## zirconia [Pca21], (110) surface, slab thickness = 10.9 Å
r²SCAN+D3(BJ)-ATM results
surface ionization energy: 5.86 eV

## BaTeF [P4/nmm], (201) surface
r2SCAN results
surface ionization energy: 3.58 eV

## gadolinium oxyorthosilicate [C2/c], (20-1) surface, top layer O, then O, from the bulk band edges
HSE06 results
surface ionization energy: 7.26 eV

## Ba3Er2Cu2PtO10 [C2/m], (001) surface, top layer half a plane of O, then BaO, from the bulk band edges
r2SCAN results
remark: 4f levels left out
surface ionization energy: 5.08 eV

## gallium(III) selenide [C2/m], ultrathin sheet, 2L
HSE06+D3(BJ) results
surface ionization energy: 5.71 eV

## Sr2SiTe2S2 [P21/m], (10-4) surface, top layer Sr0.5Te0.5 (out of Sr2SiTe2S2), then half a plane of Sr2SiTe2S2, Sr1.5SiTe1.5S2 (out of Sr2SiTe2S2) and Sr2SiTe2S2, from the bulk band edges
HSE06 results
surface ionization energy: 3.63 eV

## zinc-blende beryllium oxide, (110) surface
r2SCAN results
surface ionization energy: 7.55 eV

## GaAlO3 [Pna21], (010) surface, ending in half a plane of O over half a plane of O, Al, Ga2AlO3, O, O, Ga2AlO3, Al and 2 O, from the bulk band edges
HSE06 results
surface ionization energy: 8.93 eV

## BaRh2(P2O7)2 [P-1], (001) surface, top layer O, then O, from the bulk band edges
HSE06 results
surface ionization energy: 9.31 eV

## MgNiO2 [P4/mmm], (210) surface, ending in MgO over NiO, from the bulk band edges
r²SCAN+U results
surface ionization energy: 5.05 eV

## Sn2PtS4Se2, ultrathin sheet
LDA results
remark: doubtful
ionization energy: 6.15 eV

## RhPS [Pca21], (100) surface, top layer PS, then Rh, from the bulk band edges
HSE06 results
surface ionization energy: 6.25 eV

## MgCdGe2P4 [I-4], (001) surface, ending in half a plane of P over CdGe, from the bulk band edges
r2SCAN results
surface ionization energy: 5.66 eV

## Ga7AlO12 [P-1], (010) surface, ending in O over Ga, O, Ga, 2 O, Ga, O, Ga, O, O and Al, from the bulk band edges
r2SCAN results
surface ionization energy: 7.84 eV

## anticotunnite rubidium sulfide, (011) surface
r2SCAN results
surface ionization energy: 2.71 eV

## BaBiO(BO3) [Pnma], (100) surface, top layer BiO3B, then O, from the bulk band edges
r2SCAN results
surface ionization energy: 6.62 eV